Computed values

Calculations on the (1 1 0) face of Hf2FePtSb2 (I-42d, no. 122) (6.6 Å film) with PBEsol yield a calculated band gap of 0.00 eV.

With HSE12s, we obtain for Mg2Zr3In3 (C222, no. 21) a calculated band gap of 0.00 eV.

With HISS, we obtain for Y3Sc3Al2N8 (R3m, no. 160) (+1.5% uniaxial strain along [1-100], other dimensions held) a calculated band gap of 1.60 eV.

Calculations on Ag2In2Se3S (Pc, no. 7) with HSE12s yield a calculated band gap of 1.40 eV.

Calculations on KRbCrH5 (Pmmm, no. 47) with PBEsol (remark: not the ground state) yield a calculated band gap of 0.91 eV.

Calculations on Mo2Cr2C3 (C2/m, no. 12) (on the lattice of Ti2Cr2C3) with PBEsol yield a calculated band gap of 0.00 eV.

With r2SCAN, we obtain for Ce6Mg23Si (Fm-3m) a calculated band gap of 0.00 eV.

With HSE06, we obtain for Sr2GaTaO6 (I4/m, no. 87) a calculated band gap of 5.70 eV.

Calculations on BaPdInAl2 (I4mm) with PBEsol yield a calculated band gap of 0.00 eV.

Calculations on InSn2Br5 (I4/mcm, no. 140) with DD-r2SCANH with spin-orbit coupling yield a calculated band gap of 3.16 eV.

With PBEsol, we obtain for B2Al2NP3 (P3m1) (+0.5% uniaxial strain along [11-20]) a calculated band gap of 0.00 eV.

With r2SCAN, we obtain for SrCu5Zn7 (Imm2, no. 44) a calculated band gap of 0.00 eV.